Calculated properties

Within r2SCAN+rVV10, C16H16N2O5S (space group P21) is found to have a density of states effective mass for electrons of 5.7 m0, a 300 K effective density of conduction-band states N_C of 3.4e+20 cm^-3, an energy difference between the first and second conduction bands of 0.00 eV, an effective mass (holes) of 6.8 m0, a density of states effective mass of holes of 8.2 m0 and an effective density of states at the valence band edge at room temperature of 5.9e+20 cm^-3.

Hf3Ni20B6 (space group Fm-3m) was studied in r2SCAN, where its ⟨V_Bader⟩(Hf) equals 11.8 Å3, its ⟨V_Bader⟩(Ni) equals 10.8 Å3 and its ⟨V_Bader⟩(B) equals 7.5 Å3.

NaIBr4 (space group C2/c) was studied in r2SCAN+rVV10, where its number of 5p electrons per iodine atom in filled states equals 4.2, its number of 4p electrons per bromine atom in filled states equals 5.4 and its occupied Br 4p band centre relative to the VBM equals -1.50 eV.

Hg2P2O7·2H2O (space group P-1) was studied in r2SCAN, where its bulk modulus B equals 41 GPa.

C13HF9N2 (space group P-1) was studied in r2SCAN+rVV10 shifted to the HSE06 gap, where its long-wavelength index of refraction equals 1.78, its ε_inf equals 3.18, its RI at 589 nm equals 1.85, its Δn(λ → ∞) equals 0.452, its refractive-index anisotropy at 589 nm equals 0.527 and its V_d equals 15.

Within r2SCAN+rVV10, trigonal SiO2(10-10) on Si2N2O(110) is found to have a shortest film–substrate distance of 1.62 Å.

Within r2SCAN, Cu2SiSeS2 (space group Imm2) is found to have a lattice vibrational free energy at 50 K of 40 meV/atom, a lattice vibrational free energy at 100 K of 37 meV/atom, a lattice vibrational free energy at 200 K of 20 meV/atom, a lattice vibrational free energy at 298 K of -7 meV/atom, a lattice vibrational free energy at 600 K of -129 meV/atom and a lattice vibrational free energy at 1000 K of -350 meV/atom.

In2PdNi (space group P4/mmm) (+2.25% shear strain between [001] and [100]) was studied in PET-OMat-S (machine-learned potential), where its strain energy equals 1.357 meV/atom and its shear stress component equals 1.155 GPa.

Within LDA, BaMgSe2 (space group P63/mmc) (remark: doubtful: it includes the strain energy of another functional's geometry) is found to have a formation enthalpy of -1.6 eV per atom.

La2HfCo9 (space group R-3m) was studied in r2SCAN, where its Co–Co nearest-neighbor distance equals 2.35 Å, its NN Hf–Co separation equals 2.79 Å and its NN La–Co separation equals 2.89 Å.

Ra2EuBiO6 (space group R-3) was studied in r2SCAN, where its atomic volume equals 17 Å3/atom.

Within r2SCAN, Ba2Pd3InSn4 (space group P-4m2) is found to have an absorption cross section per unit volume of a small sphere in water from 400 to 700 nm of 24 μm²/μm³ and an absorption cross section per unit volume of a small sphere in water from 700 to 1350 nm of 7.3 μm²/μm³.